First-principles data

NaLi2Co(CO3)(PO4) (space group P21) by r²SCAN+U -> volume 10.6 Å³ per atom
monoclinic Hf$_{2}$GeS$_{4}$Se$_{2}$ (space group Cm, #8), -0.5% [010] uniaxial strain by SevenNet-0+D3(BJ) (machine-learned potential) -> volume 21.9 Å³ per atom